Na2TeO4 (Pbcn), hole transport
functional: HSE06 with spin–orbit coupling
remark: The holes are so heavy that they may hop rather than move in bands, which the calculation assumes
Seebeck coefficient α for a doping density of 1e+18/cm³ at 900 K: 822 μV K⁻¹
Seebeck coefficient α for a doping density of 1e+19/cm³ at 900 K: 623 μV K⁻¹
Seebeck coefficient α for a doping density of 1e+20/cm³ at 900 K: 425 μV K⁻¹
Seebeck coefficient α for a doping density of 1e+21/cm³ at 900 K: 227 μV K⁻¹

P6/mmm ThNi2(0001) on P42/nmc ZrO2(101)
functional: r2SCAN+rVV10 with HSE06 band edges
remark: this method failed a lab check: a barrier's change between two metals on one substrate
barrier height ΦBn: 1.45 eV
barrier height ΦBp: 4.24 eV

ordered Hf2In0.5Ga0.5 (C2/m)
functional: PET-OMat-S (machine-learned potential)
mean atomic volume: 21 Å^3/atom

Mo4U2K6O21 (P-1)
functional: DFT-r2SCAN
principal EFG component Vzz at the U site: 82.4 ×10²¹ V/m²
ηQ(U): 0.37

Ta2Li16ON8 (R-3), electron carriers
functional: HSE06 with spin–orbit coupling
Seebeck coefficient α for a doping density of 1e+18/cm³ at 900 K: -687 μV K⁻¹
Seebeck coefficient α for a doping density of 1e+19/cm³ at 900 K: -489 μV K⁻¹
Seebeck coefficient α for a doping density of 1e+20/cm³ at 900 K: -292 μV K⁻¹
Seebeck coefficient α for a doping density of 1e+21/cm³ at 900 K: -110 μV K⁻¹

Cu4PdEr (F-43m)
functional: DFT-r2SCAN
orbital-resolved DOS at EF for Er 5d (eV⁻¹ per Er atom): 1.35
orbital-resolved DOS at EF for Pd 4d (eV⁻¹ per Pd atom): 0.14
orbital-resolved DOS at EF for Cu 3d (eV⁻¹ per Cu atom): 0.17

cubic ZnS(110) on top of tetragonal Ba2ZnN2(001)
functional: r2SCAN+rVV10 with HSE06 band edges
valence-band edge of the film above that of the substrate: -3.06 eV
conduction-band edge of the film above that of the substrate: -0.84 eV

Mg6GaSn5 (P2/m)
functional: DFT-r2SCAN
remark: metallic, and in good metals electrons carry most of the heat
bulk/shear modulus ratio: 4.66
longitudinal sound velocity: 3.66 km/s
transverse wave speed cT: 1.49 km/s
average sound velocity: 1.69 km/s
Debye temp.: 178 K
minimum lattice thermal conductivity: 0.46 W/m-K

Ga7PtBa2 (P-4m2)
functional: DFT-r2SCAN
calculated electronic band gap Eg with SOC included: 0.00 eV

Ga3PtCa2 (Cm)
functional: DFT-r2SCAN
DOS at the Fermi level: 0.31 per eV per atom

AuMnSc2C (P4/mmm), at 4 GPa
functional: DFT-r2SCAN
remark: not the ground state
mean atomic volume: 16 Å^3/atom

Cr2SrCs3Br9 (P-3m1)
functional: DFT-HSE06
calculated band gap Eg: 1.6 eV

TaNaSe2 (P6_3/mmc)
functional: DFT-HSE06
calculated band gap Eg: 0.9 eV

Ti2BaO5 (C2/m), electron carriers
functional: r2SCAN with spin–orbit coupling
(PF/τ)_max (300 K): 4.8 ×10¹⁰ W/(m K² s)
(PF/τ)_max (600 K): 13 ×10¹⁰ W/(m K² s)
(PF/τ)_max (900 K): 20 ×10¹⁰ W/(m K² s)

Rb3CmV2O8 (P-3m1)
functional: DFT-HSE06
calculated band gap Eg: 4.6 eV

HfMnLi2S4 (P2/m)
functional: DFT-r2SCAN
heat of formation: -1.6 eV per atom

Mg9TcC10N20 (P-3m1)
functional: DFT-r2SCAN
mean atomic volume: 11 Å^3/atom

S-As-Sb-Si glass (14 at.% As, 10 at.% Sb and 9 at.% Si, balance S)
functional: a learned potential
remark: the network and its density may be an artifact of the potential
density: 2.755 g/cc
number density of atoms: 35.543 atoms/nm³

Ni2KS2 (102) surface (I4/mmm)
functional: DFT-r2SCAN
surface energy per unit area: 0.4 J/m^2

In3Pd3Pt3Sc2Zr (Imm2), biaxial ε∥ = -2%, (100) plane
functional: PET-MAD-S 1.6 (machine-learned potential)
remark: without LO-TO splitting
highest phonon wavenumber at q = 0 (without LO–TO splitting): 234 cm-1

Si-Te-Ge glass (37 at.% Te and 19 at.% Ge, balance Si)
functional: r2SCAN+rVV10
remark: a learned potential made the glass; this method failed its lab check; its conductivities tend to be low
diffuson thermal conductivity (Allen-Feldman) at 300 K: 0.167 W/m-K
thermal diffusivity a (T = 300 K): 0.129 mm²/s

CdCu2GeTe2Se2 (C2), point defect H_i
functional: r2SCAN+rVV10 with HSE06 band edges
remark: further charges may be stable
transition level ε(+1/−1) measured from the VBM: 0.75 eV
transition level ε(+1/−1) measured down from the CBM: 0.03 eV

BaZnSi (P63/mmc)
functional: HSE06 with spin–orbit coupling
undoped electrical conductivity over relaxation time along the a axis at 300 K: 93 ×10¹⁸ per Ω m s
undoped electrical conductivity over relaxation time along the a axis at 600 K: 94 ×10¹⁸ per Ω m s
undoped electrical conductivity over relaxation time along the a axis at 900 K: 96 ×10¹⁸ per Ω m s
σc/τ (undoped, 300 K): 28 ×10¹⁸ per Ω m s
σc/τ (undoped, 600 K): 28 ×10¹⁸ per Ω m s
σc/τ (undoped, 900 K): 28 ×10¹⁸ per Ω m s

Ag4Au3Ga (Immm)
functional: DFT-r2SCAN
small-sphere absorption in water over the 400–700 nm range: 35 μm²/μm³
small-sphere absorption in water over the 700–1350 nm range: 1.6 μm²/μm³

chalcopyrite CuAlS2 (I-42d)
functional: a fit to the RPA's screening (on r2SCAN's bands)
screening parameter: 1.29 Å⁻¹

FeCa2SrH8 (P-3m1)
functional: DFT-r2SCAN
energy above hull (E_hull): 62 meV per atom
cohesive energy per atom: 3.00 eV per atom
density: 2.80 g/cc

V2NbMoC3 (R3m)
functional: DFT-PBEsol
heat of formation: -0.4 eV per atom

Ca2BaSbAs (P4mm)
functional: r2SCAN+rVV10 and r2SCAN
position of the strongest Raman peak: 51 cm-1
% of total integrated Raman intensity in the dominant peak: 39
scattering efficiency of the strongest Raman line: 890 ×10⁻⁹ per cm per sr
spectrally integrated Raman efficiency (all bands): 2300 ×10⁻⁹ per cm per sr
mean optical dielectric constant: 6.21

L21 InPd2Mn (110) surface, d_slab = 4.5 Å
functional: DFT-HSE06
calculated band gap Eg: 0.0 eV

wurtzite-derived CdGeN2, point defect Fe_Ge, reservoirs: phases into which the host would decompose
functional: r2SCAN with HSE06 band edges
remark: further charges may be stable
formation energy (charge +3, Fermi level at VBM): 0.04 eV
formation energy (charge +2, Fermi level at VBM): -0.18 eV
formation energy (charge +1, Fermi level at VBM): 0.67 eV
formation energy (charge 0, Fermi level at VBM): 1.94 eV
formation energy (charge -1, Fermi level at VBM): 3.60 eV

NiTiP2O8 (R3)
functional: r2SCAN+U
electron band mass: 25.00 m_0

Ta2FeMnSr2Ba2O12 (C2/m)
functional: DFT-r2SCAN
heat of formation: -3.0 eV per atom